Computed values

We ran WC on the yttrium indium gallium nitride YInGa2N4 (I-4) and found that its orientationally averaged effective hole mass (harmonic average) is 1.282 m_e.